Simulation summary

Q: What does DFT (r2SCAN) give for SnRu2Sc (P4/mmm)?
A: The density of electronic states at εF is 0.43 per eV per atom.